First-principles data

1. trigonal Cd6S5Te (P3m1): Stillinger-Weber (force field) unit cell volume (Z = 1) 314.3 Å³
2. Ti2Pd9Bi (P4/mmm): r2SCAN meta-GGA unit cell volume (Z = 1) 187.1 Å³